Calculated properties

r2SCAN gives the 121Sb Mössbauer parameters of rhombohedral Zn2Eu3Sb3O14 (space group R-3m, No. 166) a chemical isomer shift of antimony with respect to InSb of 8.15 mm/s, an e²qQ for Sb of 6.45 mm/s, a Vzz(Sb) of -14.7 ×10²¹ V/m² and an electric field gradient asymmetry η at the antimony nucleus of 0.09. r2SCAN predicts that the (010) surface of orthorhombic Ba-Ca-Sn compound BaCaSn (space group Pnma, No. 62) (d_slab = 10.5 Å) has a surface electron affinity (EA) of 2.31 eV. PBEsol gives shcherbinaite (V2O5) (biaxially strained by +3% in the (100) plane, cell otherwise fixed) a lowest Γ-point phonon frequency excluding acoustic modes (imaginary reported as negative) of 68.84 cm^-1, a one-third of the trace of the high-frequency dielectric tensor of 5.230 and a long-wavelength refractive index n∞ averaged over polarisation directions of 2.287. As measured, unstrained V2O5 (Pmmn) has an electronic permittivity of 4 and a refractive index of 2.42. r2SCAN predicts that Zr3NiPdPtAl3 (space group P-6) (remark: metallic, and in good metals electrons carry most of the heat) has a Pugh's ratio B/G of 2.08, a longitudinal sound velocity of 5.72 km s⁻¹, a shear wave velocity of 3.10 km s⁻¹, an average speed of sound of 3.46 km s⁻¹, a Debye temperature (ΘD) of 399 K and a minimum lattice thermal conductivity of 1.0 W/(m·K). HSE06+BSE gives orthorhombic ZnSiO3 (space group Amm2, No. 38) a refractive index at λ = 589 nm from the Bethe–Salpeter equation of 1.709. Measurements on ZnSiO3 (amorphous) find a refractive index of 1.65 (at 589 nm). r2SCAN gives tetragonal Sc-Ni-Pt-In compound Sc5Ni2PtIn2 (space group P4/mbm, No. 127) a Vzz(Ni) of -3.58 ×10²¹ V/m², an electric field gradient asymmetry η at the nickel nucleus of 0.77, a magnitude of the Ni quadrupole coupling constant of 14.0 MHz, a highest pure quadrupole resonance frequency of nickel of 7.66 MHz, a Vzz(In) of -5.88 ×10²¹ V/m² and an electric field gradient asymmetry η at the indium nucleus of 0.37. r2SCAN gives monoclinic silver manganese sulfide AgMnS2 (space group C2/m, No. 12) an average volume per atom of 19.7 Å3/atom. r2SCAN+rVV10 gives monoclinic rhodium telluride RhTe3 (space group P2_1/c, No. 14) a G of 39 GPa and a Young's modulus (Y) of 97 GPa. r2SCAN + SOC predicts that conduction-band electrons in monoclinic Cu2GeSe3 (space group Cc, No. 9) (remark: The undoped crystal's own electrons and holes change the coefficient by 10 μV/K or more up to 10¹⁸ per cm³ at 300 K, up to 10²⁰ at 600 K and up to 10²⁰ at 900 K, and the second set's often at heavier doping and lower temperature too. Those values hang on the gap, and on giving electrons and holes the same relaxation time. r2SCAN usually makes a gap too narrow. HSE06 gives these bands a gap of 0.42 eV) has a max. power factor/τ (T = 300 K) of 6.6 ×10¹⁰ W/(m K² s), a max. power factor/τ (T = 600 K) of 20 ×10¹⁰ W/(m K² s) and a max. power factor/τ (T = 900 K) of 31 ×10¹⁰ W/(m K² s). r2SCAN + SOC gives K2TlBiCl6 (space group R3) a spin-orbit-induced spin splitting in the valence band of 0.00 meV, a k-linear spin-splitting coefficient of the valence band of 0.15 eV Å, a spin splitting ΔCB of 98 meV and a conduction-band spin-splitting coefficient α of 0.75 eV Å. r2SCAN gives tetragonal calcium cobalt aluminum germanide Ca2CoAl4Ge2 (space group I4/mmm, No. 139) an unscreened plasma frequency of 2.95 eV, a Fermi-surface rms average of vF of 5.21 ×10⁵ m/s, an interconnect figure of merit ρλ of 30.6 ×10⁻¹⁶ Ω m², a minimum plasma energy ħω_p of 1.68 eV, a ħω_p (max) of 3.41 eV and a ρλ product along the best axis of 23.4 ×10⁻¹⁶ Ω m². r2SCAN+rVV10 predicts that orthorhombic GaSeBr (space group Pmn2_1, No. 31) has a hole effective mass along [100] of 0.50 m₀ and a hole effective mass along [001] of 2.0 m₀. r2SCAN predicts that trigonal Sc-Ni-In compound ScNi2In2 (space group P-3m1, No. 164) has a bulk modulus B of 108 GPa. r2SCAN predicts that orthorhombic lead protactinium zirconium oxide Pb2PaZrO8 (space group Cmmm, No. 65) has an E_form of -2.44 eV atom⁻¹. r2SCAN+rVV10 predicts that Ag6MgBr8 (space group Fm-3m) has an electron DOS effective mass of 0.23 m₀, an effective density of states at the conduction band edge at 300 K of 2.8e+18 cm^-3, a gap to the next-higher conduction band of 0.69 eV, an effective hole mass of 0.74 m₀, an effective hole mass for density of states calculations of 2.4 m₀ and a Nv at 300 K of 9.5e+19 cm^-3. r2SCAN gives orthorhombic barium lanthanum gallium oxide BaLaGaO4 (space group P2_12_12_1, No. 19) an effective hole mass parallel to b of 2.5 m₀, a hole effective mass along [001] of 2.8 m₀ and a hole effective mass along [100] of 7.4 m₀. r2SCAN predicts that CaRh2Sn (space group Fm-3m) has an average on-site IFC (Ca) of 141 N/m, an average on-site IFC (Rh) of 104 N/m and an average on-site IFC (Sn) of 128 N/m. r2SCAN+rVV10 predicts that monoclinic InPS4 (space group P2_1/c, No. 14) has a convex hull distance ΔE_hull of 24 meV per atom, a cohesive energy of 3.55 eV atom⁻¹ and a theoretical density of 3.12 g cm⁻³. In experiments on InPS4 (tetragonal, I-4), the density is 3.177 g/cm³ (calculated from X-ray cell). PBEsol predicts that Pt4Cu3AgBi8 (space group P-3m1) has an average volume per atom of 22.3 Å3/atom. r2SCAN predicts that tetragonal NbTaGe2As2 (space group P4mm, No. 99) has a resistivity × MFP, worst axis of 44.8 ×10⁻¹⁶ Ω m². r2SCAN gives hexagonal scandium zinc telluride Sc6ZnTe2 (space group P-62m, No. 189) (remark: metallic, and in good metals electrons carry most of the heat) a Pugh's ratio B/G of 1.53, a longitudinal sound velocity of 5.31 km s⁻¹, a shear wave velocity of 3.14 km s⁻¹, an average speed of sound of 3.48 km s⁻¹, a Debye temperature (ΘD) of 368 K and a minimum lattice thermal conductivity of 0.81 W/(m·K). r2SCAN predicts that the (10-11) surface of hexagonal Mn-Ir compound Mn3Ir (space group P6_3/mmc, No. 194) (terminated by 2 Mn, with MnIr beneath) has a γ_surf of 2.14 J m⁻². r2SCAN with HSE06 band edges predicts that interstitial Sc in Y5ScN6 (space group C2/m) (in the growth that favours it most) (remark: further charges may be stable) has a formation energy in the +1 charge state with the Fermi level at the valence band maximum of 2.62 eV and a formation energy in the 0 charge state with the Fermi level at the valence band maximum of 3.68 eV. r2SCAN gives PbTi2O6 (space group C2/m) a G of 65.4 GPa, a Young's modulus (Y) of 173 GPa, a Poisson ratio of 0.32, a theoretical density of 6.10 g cm⁻³, a B of 158 GPa and a universal anisotropy index A^U of 0.45. r2SCAN predicts that triclinic AuSiF6 (space group P-1, No. 2) has an elastic constant C45 of 5.3 GPa, an elastic constant C46 of 6.7 GPa and an elastic constant C56 of 15.1 GPa. r2SCAN with HSE06 band edges gives a nitrogen monovacancy in trigonal calcium magnesium nitride CaMg2N2 (space group P-3m1, No. 164) a ZPL position for electron capture by a center of charge +2 of 2.35 eV, a relaxation energy E_rel (electron capture, initial charge +2) of 0.64 eV, an average phonon energy for electron capture in charge state +2 of 51 meV, a lower limit of the Huang-Rhys parameter for electron capture at q = +2 of 12.7, a classical ΔEb for nonradiative electron capture at charge +2 of 1.14 eV and a luminescence peak if a centre of charge +2 captures an electron radiatively of 1.71 eV. PBEsol predicts that tetragonal aluminum phosphide AlP (space group P4_2/mnm, No. 136) (remark: doubtful) has a Gruneisen gamma at 300 K of 0.314. r2SCAN+rVV10 predicts that a neutral rubidium monovacancy (7-fold site) in monoclinic rubidium iron iodide Rb2FeI4 (space group P2_1, No. 4) (28 atoms per supercell, pure elements as reference) (remark: doubtful: it includes the strain energy of another functional's geometry) has a formation energy E_f of 3.23 eV. r2SCAN+rVV10 gives CsY(SeO3)Cl2 (space group P21/c) an average volume per atom of 24.6 Å3/atom. r2SCAN gives tetragonal calcium vanadium nickel phosphide CaVNiP2 (space group I-4m2, No. 119) a spontaneous magnetization of 0.15 T and a spin polarization of the density of states at the Fermi level of 57 %. r2SCAN gives the (110) surface of orthorhombic cadmium beryllium oxide Cd2BeO3 (space group Cmc2_1, No. 36) (O-terminated, with CdBeO beneath, from the bulk band edges) a surface ionization potential (IP) of 6.34 eV. r2SCAN predicts that orthorhombic beryllium manganese fluoride BeMnF6 (space group Imm2, No. 44) (remark: the crystal is unstable) has a F2 release energy of 2.72 eV per molecule.